First-principles data

Ti2NbMoS8 in C2/m
functional: DFT (PBEsol)
conventional cell volume (24 atoms): 433.1 Å³

GdKO₂ in R3̄m, rhombohedral
functional: PET-OMat-S (machine-learned potential)
volume of the conventional unit cell (hexagonal axes, 12 atoms): 204.6 Å³
volume per atom: 17.05 Å³

Mg2Zn2S3Te in P3m1
functional: r2SCAN meta-GGA
volume of the conventional unit cell: 187.2 Å³
number of formula units Z: 1
volume per atom: 23.39 Å³

SnIn₃Au₁₂ in P4/mmm, tetragonal
functional: SevenNet-l3i5 (machine-learned potential)
volume of the unit cell: 307.2 Å³
number of formula units Z: 1
volume per atom: 19.20 Å³

ZnInAs in F4̄3m, cubic
functional: DFT (PBEsol)
volume of the unit cell: 276.9 Å³
number of formula units Z: 4

RbCrTiV2O8 in P-1
functional: r2SCAN+U
cell volume: 298.2 Å³
number of atoms in the cell: 26

GeSn2 in P-3m1
functional: PET-OMat-S (machine-learned potential)
cell volume V: 388.3 Å³
number of atoms in the cell: 12

BeCuBr₃ in C2/m, monoclinic
functional: r2SCAN+rVV10
cell volume (Z = 4): 483.4 Å³